Computed values

* monoclinic CuHg2AsSe4 (Cm): r2SCAN+rVV10 cell volume V (16 atoms) 405.3 Å³
* rhombohedral Ti8MnB18 (titanium manganese boride) (R-3m): r2SCAN cell volume V (hexagonal axes, Z = 3) 687.7 Å³
* monoclinic Y11CuGa20O48 (yttrium copper gallium oxide) (C2): r2SCANh cell volume V 1840 Å³, number of atoms in the cell 160, volume per atom 11.50 Å³
* orthorhombic Hf2TiAu2B4 (hafnium titanium gold boride) (Immm): r2SCAN cell volume V (Z = 2) 219.8 Å³, volume per atom 12.21 Å³
* tetragonal U-Ru-In compound URuIn5 (P4/mmm): MACE-MPA-0 (machine-learned potential) (remark: not the ground state) cell volume V (Z = 1) 163.2 Å³, volume per atom 23.32 Å³
* hexagonal Hf2InN (hafnium indium nitride) (P6_3/mmc): rev-vdW-DF2 cell volume V 133.1 Å³, number of atoms in the cell 8
* orthorhombic Lu-Mn-Co compound Lu2MnCo2 (Immm): r2SCAN (remark: doubtful) cell volume V (10 atoms) 174.0 Å³, volume per atom 17.40 Å³
* orthorhombic Hf3TiCr2Si4 (hafnium titanium chromium silicide) (Amm2): PET-MAD-S 1.6 (machine-learned potential) cell volume V 309.8 Å³, number of formula units Z 2
* beta-PbF2: HSE06 cell volume V (12 atoms) 210.9 Å³
* tetragonal ordered MgSe0.2Te0.8 (I-4m2): PBEsol+D3(BJ) cell volume V (20 atoms) 625.5 Å³
* stannite-type Cu2ZnSiS4: vdW-DF2 cell volume V (Z = 2) 318.5 Å³
* orthorhombic V2O5 (vanadium oxide) (Pnma): r2SCAN+D4 cell volume V (Z = 4) 350.8 Å³, volume per atom 12.53 Å³
* tetragonal MgNi2Si2 (magnesium nickel silicide) (I4/mmm): r2SCAN cell volume V (Z = 2) 138.4 Å³
* orthorhombic Mg-Y-Ni-Ag compound MgY2NiAg (Cmmm): PET-OMat-S (machine-learned potential) cell volume V 449.6 Å³, number of formula units Z 4
* orthorhombic Ir-Cu-Pd compound Ir4Cu3Pd (C222): r2SCAN cell volume V 213.8 Å³, number of formula units Z 2
* monoclinic GaAl5P4As2 (Cm): r2SCAN cell volume V (24 atoms) 509.3 Å³, volume per atom 21.22 Å³